r2SCAN run on BaYbZn2Sn2 (space group P-3m1, #164) finished: formation enthalpy = -0.6 eV atom⁻¹
HSE06 run on In3Al2P2Sb3 (space group R3m, #160) finished: formation enthalpy = -0.2 eV atom⁻¹
r2SCAN+U run on NiMn(SeO4)2 (space group P-3m1, #164) finished: formation enthalpy = -1.0 eV atom⁻¹
MACE-MPA-0 (machine-learned potential) run on ScNiPdIn (space group F-43m) finished: formation enthalpy = -0.6 eV atom⁻¹
r2SCAN+D3 run on Na2ZnGe2S6 (space group Cc) finished: formation enthalpy = -0.9 eV atom⁻¹
r2SCAN run on GdGe39SbTe8Se31 (space group P1, #1) finished: formation enthalpy = -0.2 eV atom⁻¹
r2SCAN run on YZnGa (space group P63mc, #186) finished: formation enthalpy = -0.7 eV atom⁻¹
r2SCAN run on Sr2AuN (space group R3m, #160) finished: formation enthalpy = -0.7 eV atom⁻¹
r2SCAN run on Ta2Ni9Al (space group P4/mmm, #123) finished: formation enthalpy = -0.3 eV atom⁻¹
r2SCAN run on Th4CmO10 (space group I4/mmm, #139) finished: formation enthalpy = -3.9 eV atom⁻¹
r2SCAN run on Zr6CN5 (space group C2/m, #12) finished: formation enthalpy = -1.8 eV atom⁻¹
r2SCAN run on Pr3Ni4Ga4 (space group I-43m, #217) finished: formation enthalpy = -0.6 eV atom⁻¹